vdW-DF2 gives Ni3Ti-type HfPd₃ a conventional cell volume of 280.3 Å³ and a number of formula units Z of 4.